IrScFeO6 (space group P-31c) was studied in r2SCAN+U, where its root-mean-square displacement of Fe along one axis at 298 K equals 0.071 Å, its root-mean-square displacement of Sc along one axis at 298 K equals 0.072 Å, its root-mean-square displacement of Ir along one axis at 298 K equals 0.051 Å and its root-mean-square displacement of O along one axis at 298 K equals 0.072 Å. Within r²SCAN, Ti3NiS6 (space group P-31c) is found to have a root-mean-square displacement of Ni along one axis at 298 K of 0.094 Å, a root-mean-square displacement of Ti along one axis at 298 K of 0.085 Å and a root-mean-square displacement of S along one axis at 298 K of 0.077 Å. Within r²SCAN, Co16Ta6Si7 (space group Fm-3m) is found to have a root-mean-square displacement of Ta along one axis at 298 K of 0.059 Å, a root-mean-square displacement of Co along one axis at 298 K of 0.057 Å and a root-mean-square displacement of Si along one axis at 298 K of 0.060 Å. Within r²SCAN, pyrochlore Cd2Sb2O7 is found to have a root-mean-square displacement of Cd along one axis at 298 K of 0.085 Å, a root-mean-square displacement of Sb along one axis at 298 K of 0.051 Å and a root-mean-square displacement of O along one axis at 298 K of 0.079 Å. Within r²SCAN, Li2MoO6Te (space group P2_1/c) is found to have a root-mean-square displacement of Li along one axis at 298 K of 0.127 Å, a root-mean-square displacement of Mo along one axis at 298 K of 0.081 Å, a root-mean-square displacement of Te along one axis at 298 K of 0.082 Å and a root-mean-square displacement of O along one axis at 298 K of 0.106 Å. Within r²SCAN, WLu6O12 (space group R-3) is found to have a root-mean-square displacement of Lu along one axis at 298 K of 0.067 Å, a root-mean-square displacement of W along one axis at 298 K of 0.055 Å and a root-mean-square displacement of O along one axis at 298 K of 0.079 Å. VLa4OSe6 (space group P6_3mc) was studied in r²SCAN, where its root-mean-square displacement of La along one axis at 298 K equals 0.113 Å, its root-mean-square displacement of V along one axis at 298 K equals 0.090 Å, its root-mean-square displacement of O along one axis at 298 K equals 0.092 Å and its root-mean-square displacement of Se along one axis at 298 K equals 0.103 Å. Within r²SCAN, VMnCuS4 (space group Imma) is found to have a root-mean-square displacement of Cu along one axis at 298 K of 0.094 Å, a root-mean-square displacement of Mn along one axis at 298 K of 0.080 Å, a root-mean-square displacement of V along one axis at 298 K of 0.091 Å and a root-mean-square displacement of S along one axis at 298 K of 0.083 Å.